First-principles data

We ran r2SCAN+rVV10 on monoclinic AlSeBr$_7$ (Pc) and found that its Pugh ratio (K/G) is 2.54, its longitudinal sound velocity v$_L$ is 2.19 km/s, its transverse acoustic velocity is 1.11 km/s, its mean sound speed is 1.25 km/s, its Debye temperature (Θ$_D$) is 115 K and its κ$_{min}$ is 0.24 W m⁻¹ K⁻¹.
When tetragonal CH$_3$LaO$_7$S (P4$_3$) is calculated with r2SCAN+rVV10, the Pugh ratio (K/G) is 2.35, the longitudinal sound velocity v$_L$ is 4.59 km/s, the transverse acoustic velocity is 2.39 km/s, the mean sound speed is 2.68 km/s, the Debye temperature (Θ$_D$) is 360 K and the κ$_{min}$ is 1.1 W m⁻¹ K⁻¹.
When tetragonal Rh$_2$NbIn (I4/mmm) is calculated with DFT (r2SCAN) (remark: metallic, and in good metals electrons carry most of the heat), the Pugh ratio (K/G) is 2.90, the longitudinal sound velocity v$_L$ is 5.36 km/s, the transverse acoustic velocity is 2.60 km/s, the mean sound speed is 2.93 km/s, the Debye temperature (Θ$_D$) is 346 K and the κ$_{min}$ is 0.92 W m⁻¹ K⁻¹.
We ran DFT (r2SCAN) on BaCu2(AsO4)2 (P-1) and found that its Pugh ratio (K/G) is 1.90, its longitudinal sound velocity v$_L$ is 4.34 km/s, its transverse acoustic velocity is 2.41 km/s, its mean sound speed is 2.69 km/s, its Debye temperature (Θ$_D$) is 326 K and its κ$_{min}$ is 0.85 W m⁻¹ K⁻¹.
When cubic Cd$_8$Te$_7$Se (F-43m) is calculated with r2SCAN+rVV10, the Pugh ratio (K/G) is 3.21, the longitudinal sound velocity v$_L$ is 3.28 km/s, the transverse acoustic velocity is 1.54 km/s, the mean sound speed is 1.73 km/s, the Debye temperature (Θ$_D$) is 160 K and the κ$_{min}$ is 0.34 W m⁻¹ K⁻¹.
When C10H14N2O4S (P-1) is calculated with r2SCAN+rVV10, the Pugh ratio (K/G) is 2.41, the longitudinal sound velocity v$_L$ is 3.31 km/s, the transverse acoustic velocity is 1.71 km/s, the mean sound speed is 1.92 km/s, the Debye temperature (Θ$_D$) is 269 K and the κ$_{min}$ is 0.83 W m⁻¹ K⁻¹.
When orthorhombic PdCu$_5$ (Cmmm) is calculated with DFT (r2SCAN) (remark: metallic, and in good metals electrons carry most of the heat), the Pugh ratio (K/G) is 3.01, the longitudinal sound velocity v$_L$ is 4.98 km/s, the transverse acoustic velocity is 2.39 km/s, the mean sound speed is 2.69 km/s, the Debye temperature (Θ$_D$) is 349 K and the κ$_{min}$ is 1.0 W m⁻¹ K⁻¹.
When tetragonal Mn$_3$CoAs$_2$ (P-4m2) is calculated with DFT (r2SCAN) (remark: metallic, and in good metals electrons carry most of the heat), the Pugh ratio (K/G) is 1.95, the longitudinal sound velocity v$_L$ is 4.76 km/s, the transverse acoustic velocity is 2.63 km/s, the mean sound speed is 2.93 km/s, the Debye temperature (Θ$_D$) is 354 K and the κ$_{min}$ is 0.92 W m⁻¹ K⁻¹.
When triclinic NaZnHP$_2$O$_7$ (P-1) is calculated with DFT (r2SCAN), the Pugh ratio (K/G) is 1.84, the longitudinal sound velocity v$_L$ is 5.78 km/s, the transverse acoustic velocity is 3.24 km/s, the mean sound speed is 3.61 km/s, the Debye temperature (Θ$_D$) is 487 K and the κ$_{min}$ is 1.4 W m⁻¹ K⁻¹.
When CrMnIr6 (P4/mmm) is calculated with DFT (r2SCAN) (remark: metallic, and in good metals electrons carry most of the heat), the Pugh ratio (K/G) is 1.51, the longitudinal sound velocity v$_L$ is 5.52 km/s, the transverse acoustic velocity is 3.27 km/s, the mean sound speed is 3.62 km/s, the Debye temperature (Θ$_D$) is 449 K and the κ$_{min}$ is 1.2 W m⁻¹ K⁻¹.
We ran r2SCAN+rVV10 on rhombohedral Ba$_2$RhAg (R3m) (remark: metallic, and in good metals electrons carry most of the heat) and found that its Pugh ratio (K/G) is 4.25, its longitudinal sound velocity v$_L$ is 2.26 km/s, its transverse acoustic velocity is 0.96 km/s, its mean sound speed is 1.08 km/s, its Debye temperature (Θ$_D$) is 96 K and its κ$_{min}$ is 0.21 W m⁻¹ K⁻¹.
We ran r2SCAN+rVV10 on triclinic C$_{13}$H$_{14}$ClN$_5$ (P-1) and found that its Pugh ratio (K/G) is 2.29, its longitudinal sound velocity v$_L$ is 3.64 km/s, its transverse acoustic velocity is 1.91 km/s, its mean sound speed is 2.14 km/s, its Debye temperature (Θ$_D$) is 307 K and its κ$_{min}$ is 0.96 W m⁻¹ K⁻¹.
We ran DFT (r2SCAN) on monoclinic BaAuScS$_3$ (P2$_1$/m) and found that its Pugh ratio (K/G) is 2.17, its longitudinal sound velocity v$_L$ is 4.06 km/s, its transverse acoustic velocity is 2.17 km/s, its mean sound speed is 2.42 km/s, its Debye temperature (Θ$_D$) is 253 K and its κ$_{min}$ is 0.57 W m⁻¹ K⁻¹.
We ran DFT (r2SCAN) on orthorhombic ScSn$_2$ (Cmcm) (remark: metallic, and in good metals electrons carry most of the heat) and found that its Pugh ratio (K/G) is 1.68, its longitudinal sound velocity v$_L$ is 4.31 km/s, its transverse acoustic velocity is 2.49 km/s, its mean sound speed is 2.76 km/s, its Debye temperature (Θ$_D$) is 286 K and its κ$_{min}$ is 0.63 W m⁻¹ K⁻¹.
We ran DFT (r2SCAN) on orthorhombic Ti$_3$Nb$_2$Mo$_3$ (Immm) (remark: metallic, and in good metals electrons carry most of the heat) and found that its Pugh ratio (K/G) is 4.46, its longitudinal sound velocity v$_L$ is 5.27 km/s, its transverse acoustic velocity is 2.19 km/s, its mean sound speed is 2.48 km/s, its Debye temperature (Θ$_D$) is 290 K and its κ$_{min}$ is 0.83 W m⁻¹ K⁻¹.
We ran DFT (r2SCAN) on cubic Li$_2$AuBi (F-43m) (remark: metallic, and in good metals electrons carry most of the heat) and found that its Pugh ratio (K/G) is 3.75, its longitudinal sound velocity v$_L$ is 2.82 km/s, its transverse acoustic velocity is 1.25 km/s, its mean sound speed is 1.41 km/s, its Debye temperature (Θ$_D$) is 157 K and its κ$_{min}$ is 0.41 W m⁻¹ K⁻¹.
When monoclinic CsSF$_5$ (P2$_1$/m) is calculated with DFT (r2SCAN), the Pugh ratio (K/G) is 2.77, the longitudinal sound velocity v$_L$ is 2.34 km/s, the transverse acoustic velocity is 1.15 km/s, the mean sound speed is 1.30 km/s, the Debye temperature (Θ$_D$) is 145 K and the κ$_{min}$ is 0.37 W m⁻¹ K⁻¹.
We ran DFT (r2SCAN) on cubic NaLuPd$_6$O$_8$ (Pm-3) and found that its Pugh ratio (K/G) is 3.53, its longitudinal sound velocity v$_L$ is 5.45 km/s, its transverse acoustic velocity is 2.47 km/s, its mean sound speed is 2.79 km/s, its Debye temperature (Θ$_D$) is 364 K and its κ$_{min}$ is 1.1 W m⁻¹ K⁻¹.
We ran DFT (r2SCAN) on monoclinic Sc$_3$GaO (C2/c) (remark: metallic, and in good metals electrons carry most of the heat) and found that its Pugh ratio (K/G) is 1.96, its longitudinal sound velocity v$_L$ is 6.05 km/s, its transverse acoustic velocity is 3.33 km/s, its mean sound speed is 3.72 km/s, its Debye temperature (Θ$_D$) is 424 K and its κ$_{min}$ is 1.0 W m⁻¹ K⁻¹.
When tetragonal MgRuGe (P4/nmm) is calculated with DFT (r2SCAN) (remark: metallic, and in good metals electrons carry most of the heat), the Pugh ratio (K/G) is 1.96, the longitudinal sound velocity v$_L$ is 5.27 km/s, the transverse acoustic velocity is 2.90 km/s, the mean sound speed is 3.23 km/s, the Debye temperature (Θ$_D$) is 373 K and the κ$_{min}$ is 0.92 W m⁻¹ K⁻¹.
When YMg5Pt2 (Immm) is calculated with DFT (r2SCAN) (remark: metallic, and in good metals electrons carry most of the heat), the Pugh ratio (K/G) is 2.46, the longitudinal sound velocity v$_L$ is 4.27 km/s, the transverse acoustic velocity is 2.19 km/s, the mean sound speed is 2.45 km/s, the Debye temperature (Θ$_D$) is 266 K and the κ$_{min}$ is 0.64 W m⁻¹ K⁻¹.
We ran DFT (r2SCAN) on cubic holmium hexaboride (HoB$_6$) (Pm-3m) (remark: metallic, and in good metals electrons carry most of the heat) and found that its Pugh ratio (K/G) is 2.24, its longitudinal sound velocity v$_L$ is 7.19 km/s, its transverse acoustic velocity is 3.80 km/s, its mean sound speed is 4.25 km/s, its Debye temperature (Θ$_D$) is 594 K and its κ$_{min}$ is 1.8 W m⁻¹ K⁻¹.
We ran DFT (r2SCAN) on monoclinic beryllium polyphosphate (BeP$_2$O$_6$) (P2$_1$/c) and found that its Pugh ratio (K/G) is 1.16, its longitudinal sound velocity v$_L$ is 6.34 km/s, its transverse acoustic velocity is 4.01 km/s, its mean sound speed is 4.41 km/s, its Debye temperature (Θ$_D$) is 581 K and its κ$_{min}$ is 1.6 W m⁻¹ K⁻¹.
We ran r2SCAN+rVV10 on monoclinic AsSeS (C2/m) and found that its Pugh ratio (K/G) is 1.96, its longitudinal sound velocity v$_L$ is 3.32 km/s, its transverse acoustic velocity is 1.83 km/s, its mean sound speed is 2.04 km/s, its Debye temperature (Θ$_D$) is 214 K and its κ$_{min}$ is 0.48 W m⁻¹ K⁻¹.